1. rhombohedral As1 Mg4 Pd3 (space group R3̄m, #166): r2SCAN Mg–Pd nearest-neighbor distance 2.69 angstrom, Mg–As nearest-neighbor distance 2.80 angstrom
2. rhombohedral I2 La2 Te1 (space group R3̄m, #166): r²SCAN+rVV10 λ at the reflectance dip 400 nm, R at the reflectance dip 8 %
3. tetragonal Pb1 S1 Se4 Zn4 (space group I4̄m2, #119): PBEsol average electron effective mass 0.46 m0
4. monoclinic Cl12 Cu1 Rb4 Sb2 (space group C2/m, #12): r²SCAN+U+rVV10 total magnetic moment per atom 0.0 Bohr magnetons per atom
5. tetragonal Au4 Ba1 Sr2 (space group I4̄2d, #122): r2SCAN lightness in the CIE L*a*b* color space 58, CIELAB a* 3, b* coordinate in CIELAB colour space -9, chroma C* 10
6. orthorhombic SrCaGe(001) deposited on hexagonal molybdenum ditelluride (0001): r²SCAN+rVV10 with HSE06 band edges valence band offset E_v(SrCaGe) − E_v(MoTe₂) 0.824 eV, conduction band offset E_c(SrCaGe) − E_c(MoTe₂) 0.472 eV
7. monoclinic Nb3 Ni5 Sb5 (space group C2, #5): HSE06 calculated minimum vertical gap between the valence and conduction bands 1.03 eV, calculated energy gap including spin-orbit interaction 0.70 eV, calculated smallest same-k valence-to-conduction gap with SOC 1.00 eV
8. rhombohedral Al3 Pd4 Zr1 (space group R3̄m, #166): PET-OMat-S (machine-learned potential) lowest q = 0 optical phonon frequency ν_opt (minus sign if imaginary) 74.82 cm-1
9. amorphous Zn45In34Sn21 oxide: r²SCAN+rVV10 (remark: a learned potential made the glass; this method failed its lab check; its conductivities tend to be low) κ at 300 K in the Allen-Feldman model 0.805 W/m·K, 300 K thermal diffusivity 0.309 mm²/s
10. tetragonal Ga8 Pt1 Sc2 (space group P4/mmm, #123): r2SCAN calculated energy gap including spin-orbit interaction 0.00 eV
11. LaH3 (space group Fm-3m), holes: HSE06 + spin-orbit coupling (S²σ/τ)_max at T = 900 K subject to abs(S) ≥ 100 μV/K 10 ×10¹⁰ W/(m K² s)
12. cubic Rh1 Ru3 (space group Pm3̄m, #221): PET-OMAD-S (machine-learned potential) K_0 310 GPa
13. trigonal Cu2 La1 Mg1 Zn2 (space group P3̄m1, #164), same cell size and shape as MgLaAu₂Zn₂: HSE06 calculated energy band gap 0.0 eV
14. monoclinic Ag2 Ge1 S3 (space group Cc, #9), (010)-plane biaxial strain: +0.5%: PET-OMAD-S (machine-learned potential) lowest q = 0 optical phonon frequency ν_opt (minus sign if imaginary) 29.49 cm-1
15. tetragonal Br8 Fe1 K6 (space group I4/mmm, #139): r²SCAN+U+rVV10 asymptotic Curie temperature -0.97 K
16. BaSrF2 (space group R-3m), +3% biaxial strain in the (0001) plane, other dimensions held: HSE12s lowest q = 0 optical phonon frequency ν_opt (minus sign if imaginary) 69.30 cm-1